Crystal & Symmetry & Functional & Remark & Result \\
\hline
SrMnInF$_{7}$ & C2/c & r2SCAN & - & net moment per formula unit 0.00 μB \\
Ru$_{5}$ZnSi$_{4}$ & R$\bar{3}$m & r2SCAN & - & net magnetic moment 0.00 μB/formula unit \\
NbMnCo4 & F-43m & r2SCAN & - & total spin moment 9.31 μB per formula unit \\
Fe$_{3}$Rh$_{2}$ & P4/mmm & HSE06 & - & magnetic moment per formula unit 12.13 μB \\
LaGd(PO$_{4}$)$_{2}$ & I$\bar{4}$m2 & r2SCAN & - & M$_{tot}$ per f.u. 7.00 μ_B \\
YHfN$_{2}$ & Fd$\bar{3}$m & r2SCAN & - & magnetic moment per formula unit 0.00 μB \\
Cs$_{2}$InCrI$_{2}$Cl$_{4}$ & I4/mmm & PBEsol & another spin order may be lower & total magnetic moment 3.0 μB/formula unit \\
W$_{5}$CuC$_{4}$ & P$\bar{6}$m2 & r2SCAN & - & total magnetic moment 0.00 μB per formula unit \\
ThMgAs$_{2}$ & R$\bar{3}$m & r2SCAN & - & total spin moment 0.00 μB/formula unit \\
Co$_{2}$FeRuS$_{5}$ & Cm & r2SCAN+rVV10 & - & total magnetic moment 0.00 μB per formula unit \\
rocksalt europium(II) selenide & - & r2SCAN+rVV10 & - & net magnetic moment 7.0 μB per formula unit \\
Be$_{4}$Mo$_{2}$CN$_{4}$ & R3m & r2SCAN & - & total magnetic moment per formula unit 0.00 μB \\
Ta2RuIrO8 & Cmmm & PBE & another spin order may be lower & total spin moment per formula unit 0.87 μB \\
TbIrSn & P$\bar{6}$2m & r2SCAN & 4f moments left out & net magnetic moment 0.00 μB/formula unit \\
Na$_{2}$MgCl$_{4}$ & Pbam & r2SCAN+rVV10 & - & net magnetic moment 0.00 μB/formula unit \\
Li3(B2H7)(BH4)2 & P1 & r2SCAN & - & total magnetic moment per formula unit 0.00 μB \\
quadruple perovskite strontium copper titanate & - & r2SCAN+U & - & total spin moment 0.00 μB/formula unit \\
HfCoPt6 & P4/mmm & vdW-DF-cx & - & magnetic moment 0.00 μB per formula unit \\
Ru$_{2}$O$_{3}$ (ruthenium sesquioxide) & R$\bar{3}$c & r2SCAN & - & total magnetic moment 0.00 μB/formula unit \\
UHTe$_{2}$ & R3m & r2SCAN+rVV10 & - & total magnetic moment 0.00 μB per formula unit \\
Li$_{8}$Sn & R$\bar{3}$ & r2SCAN & - & total magnetic moment per formula unit 1.46 μB \\
K$_{2}$GeO$_{2}$S & Cmcm & r2SCAN+rVV10 & - & total spin moment 0.00 μB/formula unit \\
Ti$_{2}$MnRu & P4/mmm & PBE & - & net moment per formula unit 0.45 μB \\
Mn$_{2}$Co$_{4}$GaGe & R$\bar{3}$m & PBE & - & magnetic moment 9.02 μB/formula unit \\
Pt$_{4}$CoAl$_{5}$ & P4/mmm & PBEsol & another spin order may be lower & net moment 0.66 μB/formula unit \\
HfV$_{3}$O$_{9}$ & Cc & r2SCAN+U & the magnetic order is undecided & magnetic moment 1.00 μB/formula unit \\
Au$_{4}$Al & P$\bar{4}$2$_{1}$c & r2SCAN & - & total magnetic moment 0.00 μB/formula unit \\
Ba$_{2}$GdInSe$_{5}$ & Cmc2$_{1}$ & vdW-DF3-opt2 & in its own antiferromagnetic order & net moment per formula unit 0.00 μB \\
RbZnScF6 & Pmma & r2SCAN & - & total spin moment per formula unit 0.00 μB \\
Ag2HgSiTeS3 & Cm & r2SCAN+rVV10 & - & magnetic moment 0.00 μB/formula unit \\
UAs$_{2}$ (uranium diarsenide) & Pnma & r2SCAN & - & magnetic moment 2.0 μB per formula unit \\
AgSbSe$_{2}$ (silver antimony selenide) & P4/mmm & r2SCAN+rVV10 & - & net moment 0.00 μB/formula unit \\